DFT results

Zn2Cd2TeSe3 in C2, no. 5 by r2SCAN+rVV10 → conventional cell volume (16 atoms) 426.4 Å³
Sc2Sr2O5 in P4/mmm, no. 123 by SCAN+rVV10 → conventional cell volume (9 atoms) 129.4 Å³, volume per atom 14.37 Å³
GaInPSb in P4mm, no. 99 by optB88-vdW → unit-cell volume (4 atoms) 105.5 Å³
ZnCd2MgTe4 in Cm, no. 8 by PET-OMAD-S (machine-learned potential) → cell volume V 518.4 Å³, number of atoms in the cell 16
Mg4As2Te in I-4m2, no. 119 by r²SCAN → cell volume 372.0 Å³, number of atoms in the cell 14
CsVS2 in C2/c by r2SCAN+rVV10 → unit cell volume (Z = 4) 467.2 Å³
ZnAu2GeS4 in I-42m, no. 121 by rev-vdW-DF2 → unit cell volume (16 atoms) 346.1 Å³
marcasite FeS2 in Pnnm, no. 58 by PW91 → volume of the unit cell 82.22 Å³, number of formula units Z 2, volume per atom 13.70 Å³
SnNb4Ta3 in P4/mmm, no. 123 by r²SCAN → unit cell volume (8 atoms) 147.6 Å³, volume per atom 18.45 Å³
InBP2 in R3m, no. 160 by MACE-MPA-0 (machine-learned potential) → volume of the unit cell (hexagonal axes) 219.3 Å³, number of formula units Z 3
WZn6O8 in Fm-3m, no. 225 by r2SCAN+rVV10 → unit cell volume 642.5 Å³, number of formula units Z 4
magnesite (MgCO3) by PBEsol, at 300 K with vibrations, on the crystal relaxed again in that → unit cell volume (hexagonal axes) 284.4 Å³, number of atoms in the cell 30
AuY3O in Cmcm, no. 63 by r2SCAN+rVV10 → conventional cell volume 420.0 Å³, number of formula units Z 4, volume per atom 21.00 Å³
IrRh3 in Pmmm by LDA → unit cell volume 53.57 Å³, number of atoms in the cell 4, volume per atom 13.39 Å³
Ti3Mg4O10 in P1, no. 1 by HSE06 → volume of the unit cell 744.6 Å³, number of atoms in the cell 68
Ba2KSbO in P4/mmm, no. 123 by r2SCAN+rVV10 → unit cell volume (5 atoms) 151.2 Å³
MoSiTe3 in R-3 by r2SCAN+rVV10 → unit-cell volume (hexagonal axes) 858.3 Å³, number of atoms in the cell 30, volume per atom 28.61 Å³
YOF in P-3m1 by HSE06+D3 → cell volume V 553.1 Å³, number of atoms in the cell 42
Zn3Ni3Si in R-3m, no. 166 by PBEsol → unit-cell volume (hexagonal axes, 21 atoms) 262.2 Å³
Nb2Ca4O9 in P2_1/c, no. 14 by r²SCAN → unit-cell volume 766.8 Å³, number of formula units Z 4
AuRb2Cs3SbP in R3m, no. 160 by r²SCAN → unit cell volume (hexagonal axes) 958.3 Å³, number of atoms in the cell 24
CrCa2O3Br in P4/nmm, no. 129 by r2SCAN+rVV10 (remark: not the ground state) → cell volume 211.8 Å³, number of formula units Z 2, volume per atom 15.13 Å³
Cs5Te3 in I4/m, no. 87 by HSEsol → cell volume 1502 Å³, number of formula units Z 4, volume per atom 46.94 Å³
NaNCO in R3m by PBEsol → volume of the unit cell (hexagonal axes) 171.3 Å³, number of atoms in the cell 12
Mo5Cr2LuO12 in P1, no. 1 by r2SCAN+U → unit cell volume 232.8 Å³, number of atoms in the cell 20, volume per atom 11.64 Å³
VTiTaN3 in P-6, no. 174 by BEEF-vdW → volume of the unit cell (6 atoms) 63.61 Å³
ZnCd4Te5 in Cm, no. 8 by PET-MAD-S 1.6 (machine-learned potential) → volume of the conventional unit cell 674.7 Å³, number of formula units Z 2
SrAuIn in Pnma by r²SCAN → unit-cell volume (Z = 4) 315.6 Å³
Si2CGe in Cm, no. 8 by PBEsol → unit cell volume (Z = 4) 240.8 Å³
C11b PdTi2 by optB88-vdW → conventional cell volume 96.51 Å³, number of atoms in the cell 6, volume per atom 16.09 Å³
Au3Mn2Sb3 in R3m, no. 160 by r2SCAN+rVV10 → cell volume V (hexagonal axes) 554.2 Å³, number of formula units Z 3
SeO2 in P2_12_12_1, no. 19 by r2SCAN+D3(BJ) → unit cell volume 172.1 Å³, number of atoms in the cell 12